Formula; Functional; Remark; Electronic dielectric constant; Static dielectric constant
a-Ta0.73Al0.27O2.23; r²SCAN+rVV10; a learned potential made the glass; 3.85; 14.7
a-Hf0.6W0.4O2.4; r²SCAN+rVV10; "a learned potential made the glass; the cells have voids"; 3.82; 15.7
a-Si0.79Ti0.21O2; r²SCAN+rVV10; "a learned potential made the glass; the cells have voids"; 2.51; 4.91
a-Al0.61Si0.39O1.695; r²SCAN+rVV10; a learned potential made the glass; 2.55; 6.49
a-Al0.47Hf0.2Zr0.19Si0.14O1.765; r²SCAN+rVV10; a learned potential made the glass; 3.47; 12.8
a-La0.62Hf0.38O1.69; r²SCAN+rVV10; a learned potential made the glass; 4.26; 24.6
a-Ag0.07Ge0.07Sb0.25Se0.61; r²SCAN+rVV10; a learned potential made the glass; 9.72; 22.6
a-Si–B–C (21 at.% Si, 35 at.% B and 44 at.% C, 2.629 g/cc); r²SCAN+rVV10; a learned potential made the glass; 9.40; 14.4